Computed values

tetragonal Pt-Cu compound Pt₂Cu₃ (P4₂/m)
functional: PET-OMAD-S (machine-learned potential)
elastic constant C44: 75.99 GPa
polycrystalline Poisson's ratio ν (Hill average): 0.369
longitudinal wave speed cL in a polycrystal: 4.211 km/s
transverse sound velocity vt of the polycrystalline aggregate: 1.919 km/s
θD from elastic constants: 274.9 K

rhombohedral CoAl₄As₄Se (R3m)
functional: PET-OMat-S (machine-learned potential)
elastic constant C44: 25.58 GPa
polycrystalline Poisson's ratio ν (Hill average): 0.281
longitudinal wave speed cL in a polycrystal: 5.106 km/s
transverse sound velocity vt of the polycrystalline aggregate: 2.819 km/s
θD from elastic constants: 328.6 K

rhombohedral Ga₇As₆Sb (R3m)
functional: PET-OMAD-S+D3(BJ) (machine-learned potential)
elastic constant C44: 31.84 GPa
polycrystalline Poisson's ratio ν (Hill average): 0.271
empirical-model Hv: 5.457 GPa
longitudinal wave speed cL in a polycrystal: 4.563 km/s
transverse sound velocity vt of the polycrystalline aggregate: 2.557 km/s
θD from elastic constants: 299.1 K

rhombohedral magnesium zirconium lead oxide Mg₂ZrPbO₆ (R3)
functional: MACE-MPA-0 (machine-learned potential)
elastic constant C44: 71.50 GPa
polycrystalline Poisson's ratio ν (Hill average): 0.280
longitudinal wave speed cL in a polycrystal: 6.275 km/s
transverse sound velocity vt of the polycrystalline aggregate: 3.470 km/s
θD from elastic constants: 498.9 K

SrCa3Au4 (P3m1)
functional: PET-OMAD-S (machine-learned potential)
elastic constant C44: 10.35 GPa
polycrystalline Poisson's ratio ν (Hill average): 0.367
longitudinal wave speed cL in a polycrystal: 2.487 km/s
transverse sound velocity vt of the polycrystalline aggregate: 1.141 km/s
θD from elastic constants: 124.8 K

trigonal Pd-Pt-Au compound PdPtAu₇ (P-31m)
functional: PET-OMat-S (machine-learned potential)
elastic constant C44: 16.52 GPa
polycrystalline Poisson's ratio ν (Hill average): 0.438
longitudinal wave speed cL in a polycrystal: 3.129 km/s
transverse sound velocity vt of the polycrystalline aggregate: 1.036 km/s
θD from elastic constants: 135.7 K

cubic Mg-Gd-Cu compound MgGdCu₂ (Fm-3m)
functional: HISS
elastic constant C44: 25.28 GPa
maximum spin magnetic moment on a single atom: 7.272 Bohr magnetons
polycrystalline Poisson's ratio ν (Hill average): 0.321
longitudinal wave speed cL in a polycrystal: 3.891 km/s
transverse sound velocity vt of the polycrystalline aggregate: 1.999 km/s
θD from elastic constants: 248.8 K

tetragonal Ru-Rh-Co-Al compound RuRhCo₂Al₄ (I4/mmm)
functional: PET-OMat-S (machine-learned potential)
elastic constant C44: 121.7 GPa
polycrystalline Poisson's ratio ν (Hill average): 0.243
longitudinal wave speed cL in a polycrystal: 6.860 km/s
transverse sound velocity vt of the polycrystalline aggregate: 3.997 km/s
θD from elastic constants: 567.4 K

cubic francium thallium gallium chloride Fr₂TlGaCl₆ (Fm-3m)
functional: DFT-HSE06
elastic constant C44: 5.53 GPa
polycrystalline Poisson's ratio ν (Hill average): 0.316
longitudinal wave speed cL in a polycrystal: 2.519 km/s
transverse sound velocity vt of the polycrystalline aggregate: 1.307 km/s
θD from elastic constants: 135.9 K

tetragonal lithium lutetium sulfide LiLuS₂ (I4₁/amd)
functional: PET-MAD-S 1.6+D3(BJ) (machine-learned potential)
elastic constant C44: 39.76 GPa
polycrystalline Poisson's ratio ν (Hill average): 0.195
longitudinal wave speed cL in a polycrystal: 4.770 km/s
transverse sound velocity vt of the polycrystalline aggregate: 2.936 km/s
θD from elastic constants: 361.8 K

infinite-layer LaNiO₂
functional: MACE-MPA-0 (machine-learned potential)
elastic constant C44: 37.60 GPa
polycrystalline Poisson's ratio ν (Hill average): 0.282
longitudinal wave speed cL in a polycrystal: 4.984 km/s
transverse sound velocity vt of the polycrystalline aggregate: 2.745 km/s
θD from elastic constants: 384.0 K

tetragonal Fe-Ni-Ru compound Fe₂NiRu₅ (I4/mmm)
functional: PET-OMat-S (machine-learned potential)
elastic constant C44: 178.3 GPa
polycrystalline Poisson's ratio ν (Hill average): 0.207
longitudinal wave speed cL in a polycrystal: 5.762 km/s
transverse sound velocity vt of the polycrystalline aggregate: 3.504 km/s
θD from elastic constants: 494.5 K

tetragonal cobalt ruthenium silicide Co₄RuSi₅ (P4/m)
functional: SevenNet-l3i5 (machine-learned potential)
remark: doubtful: it relaxed to a cell whose proportions differ from the given one's by over 8%
elastic constant C44: 74.44 GPa
polycrystalline Poisson's ratio ν (Hill average): 0.420
longitudinal wave speed cL in a polycrystal: 5.500 km/s
transverse sound velocity vt of the polycrystalline aggregate: 2.044 km/s
θD from elastic constants: 307.2 K

tetragonal beryllium tin lead arsenide Be₂SnPbAs₄ (I-4)
functional: PET-OMAD-S (machine-learned potential)
elastic constant C44: 42.12 GPa
polycrystalline Poisson's ratio ν (Hill average): 0.274
longitudinal wave speed cL in a polycrystal: 4.174 km/s
transverse sound velocity vt of the polycrystalline aggregate: 2.331 km/s
θD from elastic constants: 274.1 K

tetragonal Ni-Au-Sn compound Ni₅Au₂Sn (I4/mmm)
functional: SevenNet-0 (machine-learned potential)
elastic constant C44: 51.72 GPa
polycrystalline Poisson's ratio ν (Hill average): 0.391
longitudinal wave speed cL in a polycrystal: 3.984 km/s
transverse sound velocity vt of the polycrystalline aggregate: 1.683 km/s
θD from elastic constants: 236.5 K

rhombohedral magnesium hafnium carbide MgHf₂C (R3m)
functional: SevenNet-0 (machine-learned potential)
elastic constant C44: 18.63 GPa
polycrystalline Poisson's ratio ν (Hill average): 0.336